Simulation summary

* Sr7GeN6 (space group Pbcn), Sm on Sr's site, site 8d at 0.2 0.39 0.12: r²SCAN with HSE06 band edges (remark: 4f levels left out) (0/1+) defect level above the top of the valence band 2.14 eV, (0/1+) defect level below the bottom of the conduction band 0.01 eV
* K2Na4Be2O5 (space group P42/mnm), F on O's site, site 8j at 0.23 0.23 0.36, in the growth that favours it most: r²SCAN with HSE06 band edges (remark: further charges may be stable) formation energy in the +1 charge state with the Fermi level at the valence band maximum -1.81 eV, formation energy in the -1 charge state with the Fermi level at the valence band maximum 6.46 eV
* As2CuGa3Te2 (space group P-4m2), N_Te: HSE06 hybrid DFT (1−/0) defect level above the top of the valence band 0.04 eV, (1−/0) defect level below the bottom of the conduction band 0.90 eV
* ordered Cd0.2Zn0.8O (space group R3m): r2SCAN meta-GGA (remark: doubtful) static dielectric constant ε_0 10
* Sn3Th5 (space group P63/mcm): r2SCAN meta-GGA (remark: metallic, and in good metals electrons carry most of the heat) Pugh's ratio B/G 2.00, longitudinal speed of sound 3.55 km s⁻¹, transverse wave speed c_T 1.95 km s⁻¹, Debye sound velocity v_D 2.17 km s⁻¹, Debye characteristic temperature 205 K, minimum lattice thermal conductivity κ_min 0.42 W/(m K)
* Ti2CBi (space group P63/mmc): r2SCAN meta-GGA density of states at the Fermi level 0.75 per eV per atom
* Y3Pd3Ga2 (space group Cmcm): r2SCAN meta-GGA bare intraband plasma frequency ħω_p 3.18 eV, minimum Drude plasma frequency over polarization directions 2.44 eV, energy of the lowest plasmon mode 13.00 eV, plasmonic FOM (−Re ε/Im ε) at 633 nm 0.79, solar-weighted absorptance of an optically thick sample 36 %, luminous transmittance of a 10 nm thick film 37 %
* NNiTi5 (space group C2/m): r2SCAN meta-GGA density 5.22 g/cm³, E_hull (compound itself excluded from the hull) 77 meV/atom, E_coh 5.38 eV/atom, density of states at the Fermi energy 0.83 per eV per atom